DFT results

1. Tl2Ga2AlN5 [R3m]: DFT-PBEsol (remark: without LO-TO splitting) highest optical phonon frequency at Γ 728 1/cm
2. SnSi7 [P-4m2], lattice fixed to that of GeSi7: GFN1-xTB (tight binding) (remark: without LO-TO splitting) highest optical phonon frequency at Γ 489 1/cm
3. In2GaAl3Sb6 [C222]: DFT-r2SCAN (remark: without LO-TO splitting) highest optical phonon frequency at Γ 316 1/cm
4. Ba4Mg(CN2)4F2 [P21/c]: DFT-r2SCAN (remark: without LO-TO splitting) highest optical phonon frequency at Γ 2110 1/cm